DFT results

ScMgRhAu in F-43m by r²SCAN => absorption cross section per unit volume of a small sphere in water from 400 to 700 nm 27 μm²/μm³, absorption cross section per unit volume of a small sphere in water from 700 to 1350 nm 4.2 μm²/μm³
ScZr2ZnN in P4/mmm by r²SCAN => absorption cross section per unit volume of a small sphere in water from 400 to 700 nm 12 μm²/μm³, absorption cross section per unit volume of a small sphere in water from 700 to 1350 nm 4.4 μm²/μm³
IrNb14Ta in Cmmm by r²SCAN => absorption cross section per unit volume of a small sphere in water from 400 to 700 nm 13 μm²/μm³, absorption cross section per unit volume of a small sphere in water from 700 to 1350 nm 3.7 μm²/μm³
Sn23Co6Ho7 in P-3m1 by r²SCAN => absorption cross section per unit volume of a small sphere in water from 400 to 700 nm 10 μm²/μm³, absorption cross section per unit volume of a small sphere in water from 700 to 1350 nm 3.1 μm²/μm³
Sn2PtLa in Immm by r²SCAN => absorption cross section per unit volume of a small sphere in water from 400 to 700 nm 13 μm²/μm³, absorption cross section per unit volume of a small sphere in water from 700 to 1350 nm 5.9 μm²/μm³
Al2CuY in Cmcm by r²SCAN => absorption cross section per unit volume of a small sphere in water from 400 to 700 nm 19 μm²/μm³, absorption cross section per unit volume of a small sphere in water from 700 to 1350 nm 8.0 μm²/μm³
Sc2Ir3Ge in R-3m by r²SCAN => absorption cross section per unit volume of a small sphere in water from 400 to 700 nm 15 μm²/μm³, absorption cross section per unit volume of a small sphere in water from 700 to 1350 nm 3.6 μm²/μm³
Cu2Y3 in Cmmm by r²SCAN => absorption cross section per unit volume of a small sphere in water from 400 to 700 nm 25 μm²/μm³, absorption cross section per unit volume of a small sphere in water from 700 to 1350 nm 6.9 μm²/μm³